Simulation summary

r2SCAN run on Ca3SSe2 (Immm) finished: cell volume (12 atoms) = 301.3 Å³, volume per atom = 25.11 Å³
PBEsol run on In2Al2NAs3 (#156) finished: cell volume (Z = 1) = 176.7 Å³, volume per atom = 22.08 Å³
r2SCAN run on Pb3ZnSTe3 (#38) finished: cell volume = 517.3 Å³, number of formula units Z = 2, volume per atom = 32.33 Å³
r2SCAN run on erbium tungsten oxide Er2WO6 (#13) finished: cell volume (36 atoms) = 434.9 Å³
PBEsol run on HfGeSi2O8 (#21) finished: cell volume = 249.7 Å³, number of atoms in the cell = 24, volume per atom = 10.40 Å³
r2SCAN run on hafnium zirconium titanium nitride HfZr2TiN4 (#99) finished: cell volume = 91.17 Å³, number of atoms in the cell = 8
r²SCAN+rVV10 run on Ba2NiRhSi2 (P-4m2) finished: cell volume = 161.2 Å³, number of atoms in the cell = 6
vdW-DF2 run on Y6InAgZn4 (I4/mmm) finished: cell volume (Z = 2) = 605.1 Å³
r2SCAN run on Ta-Ir-Al compound Ta2IrAl5 (#12) finished: cell volume = 251.9 Å³, number of formula units Z = 2
PBE+D3(BJ) run on WMoO4 (P-6m2) finished: cell volume (6 atoms) = 69.01 Å³
r²SCAN+rVV10 run on cesium silver tantalum sulfide Cs2AgTaS4 (#2) finished: cell volume = 481.1 Å³, number of atoms in the cell = 16, volume per atom = 30.07 Å³
r2SCAN run on vanadium iron hydride V3Fe3H (#123) finished: cell volume (Z = 1) = 77.63 Å³, volume per atom = 11.09 Å³
PET-OMAD-S (machine-learned potential) run on Al-Mo compound AlMo (#12) finished: cell volume = 180.0 Å³, number of formula units Z = 6, volume per atom = 15.00 Å³
r2SCAN run on PbP2O7 (#4) finished: cell volume (Z = 2) = 283.4 Å³
PBE run on tin lead germanide SnPbGe2 (#25) finished: cell volume (Z = 1) = 126.1 Å³, volume per atom = 31.52 Å³
r²SCAN+rVV10 run on BiInNbTe5 (P63mc) finished: cell volume (Z = 2) = 503.8 Å³
PBEsol run on In2SnBr2I2 (#12) finished: cell volume (Z = 2) = 501.4 Å³
PBEsol run on Sr-In-Sn compound SrInSn4 (#71) finished: cell volume = 338.8 Å³, number of formula units Z = 2
r2SCAN run on Ru2Ir (Cmcm) finished: cell volume (12 atoms) = 164.6 Å³
r2SCAN run on RbOH (Cmc21) finished: cell volume (Z = 4) = 188.4 Å³
r2SCAN run on Ti-Ta-Mo compound TiTa2Mo6 (#162) finished: cell volume (9 atoms) = 145.0 Å³, volume per atom = 16.11 Å³
r²SCAN+rVV10 run on Ge2H7NS (#9) finished: cell volume = 556.0 Å³, number of formula units Z = 4
PBE run on Y-Au-Sn compound YAuSn (#186) finished: cell volume (6 atoms) = 143.1 Å³
PET-OMAD-S (machine-learned potential) run on B2NSb (#160) finished: cell volume (hexagonal axes, 24 atoms) = 279.9 Å³
r2SCAN run on Nb8Zn2C4AsP (#44) finished: cell volume (Z = 2) = 456.9 Å³
r²SCAN+rVV10 run on silver zinc indium telluride AgZn2InTe4 (#82) finished: cell volume (16 atoms) = 489.8 Å³
SevenNet-l3i5 (machine-learned potential) run on hafnium nickel silicide Hf3Ni2Si3 (#63) finished: cell volume = 490.0 Å³, number of atoms in the cell = 32, volume per atom = 15.31 Å³
r²SCAN+rVV10 run on C14H12Br2O2 (P-1) finished: cell volume (Z = 2) = 615.6 Å³
PBEsol run on rubidium lithium niobium sulfide RbLiNb2S6 (#155) finished: cell volume (hexagonal axes) = 624.0 Å³, number of formula units Z = 3
PET-OMat-S (machine-learned potential) run on Ni-Cu compound NiCu2 (#71) finished: cell volume = 68.21 Å³, number of atoms in the cell = 6
SevenNet-l3i5 (machine-learned potential) run on lead tin selenide PbSnSe2 (#123) finished: cell volume = 116.0 Å³, number of atoms in the cell = 4
PET-MAD-S 1.6+D3(BJ) (machine-learned potential) run on O1-NiO2 (P-3m1) finished: cell volume = 29.83 Å³, number of atoms in the cell = 3